With HSE06, we obtain for MoNiGe (space group P-6m2) a unit-cell volume of 39.76 Å³ and a number of atoms in the cell of 3.
With r2SCAN+SOC, we obtain for Ca3Pd2As4 (space group C2/m) a cell volume of 388.9 Å³, a number of formula units Z of 2 and a volume per atom of 21.60 Å³.
Calculations on orthorhombic GdCoSi3 (space group #42) with MACE-MPA-0 (machine-learned potential) yield a unit-cell volume (20 atoms) of 319.7 Å³.
With PBEsol, we obtain for hexagonal Sr2Mg6Sn3 (space group #189) a cell volume (11 atoms) of 302.6 Å³ and a volume per atom of 27.51 Å³.
With r2SCAN+D3(BJ), we obtain for monoclinic Te4Sb3AsSe2 (space group #8) a unit cell volume (20 atoms) of 596.8 Å³.
With PBEsol, we obtain for MgLa4P4O (space group P-43m) a cell volume of 238.2 Å³ and a number of atoms in the cell of 10.
With r2SCAN, we obtain for cubic NaCaP (space group #216) a cell volume (12 atoms) of 309.2 Å³.
Calculations on CuPt-ordered InGaSb2 (space group R3m) with r2SCAN yield a volume of the conventional unit cell (hexagonal axes) of 384.4 Å³, a number of atoms in the cell of 12 and a volume per atom of 32.03 Å³.
With r2SCAN, we obtain for tetragonal LaZr2Rh2 (space group #139) a volume of the unit cell of 226.9 Å³, a number of formula units Z of 2 and a volume per atom of 22.69 Å³.
Calculations on Zr4InAl (space group P-6m2) with LAK yield a unit cell volume of 135.0 Å³ and a number of formula units Z of 1.
Calculations on cubic AlGa3Sb4 (space group #215) with PET-MAD-S 1.6+D3(BJ) (machine-learned potential) yield a unit cell volume of 228.8 Å³ and a number of formula units Z of 1.
With SevenNet-l3i5 (machine-learned potential), we obtain for cubic rhodium germanide (space group #216) a unit cell volume (Z = 4) of 160.4 Å³.
With r2SCAN, we obtain for hexagonal Nd2PbC (space group #194) a cell volume of 207.6 Å³ and a number of atoms in the cell of 8.
Calculations on monoclinic In4GaAsSb4 (space group #8) with MACE-MPA-0 (machine-learned potential) yield a cell volume V (20 atoms) of 668.3 Å³.
With r2SCAN, we obtain for tetragonal CaLaAu4Zn2 (space group #123) a unit cell volume of 167.1 Å³ and a number of formula units Z of 1.
Calculations on Al5N2As3 (space group R3m) with HSEsol yield a unit cell volume (hexagonal axes, 30 atoms) of 511.8 Å³.
With SevenNet-0 (machine-learned potential), we obtain for orthorhombic OsB2 (space group Pmmn) a volume of the conventional unit cell (Z = 2) of 56.22 Å³ and a volume per atom of 9.369 Å³.
Calculations on CuAu-ordered Ga2PAs with PET-OMAD-S (machine-learned potential) yield a volume of the conventional unit cell of 85.48 Å³ and a number of atoms in the cell of 4.
Calculations on orthorhombic BiZrNbO6 (space group #33) with HSEsol yield a unit-cell volume of 465.5 Å³, a number of atoms in the cell of 36 and a volume per atom of 12.93 Å³.
Calculations on rock salt thallium(I) bromide (space group #225) with rev-vdW-DF2 yield a cell volume (8 atoms) of 293.9 Å³ and a volume per atom of 36.74 Å³.
Calculations on tetragonal TaW2Ru2 (space group #139) with MACE-MPA-0 (machine-learned potential) yield a unit cell volume of 154.3 Å³ and a number of atoms in the cell of 10.
With HSEsol, we obtain for beta-copper(II) pyrovanadate (space group #15) (remark: not the ground state) a unit cell volume (44 atoms) of 575.4 Å³.
With mBEEF, we obtain for cubic Ba2CdSeO6 (space group #225) a conventional cell volume (40 atoms) of 557.0 Å³ and a volume per atom of 13.92 Å³.
With r2SCAN, we obtain for rhombohedral NaHf3P4 (space group #166) a cell volume (hexagonal axes) of 468.5 Å³ and a number of formula units Z of 3.